{"compound": "hexagonal AgAlO₂ (112̄0) on top of orthorhombic SrCaSi (101)", "method": "r²SCAN+rVV10", "ideal work of separation [J m⁻²]": 2.08, "shortest interatomic distance across the interface [angstrom]": 2.23, "interface dipole [eV]": 0.81}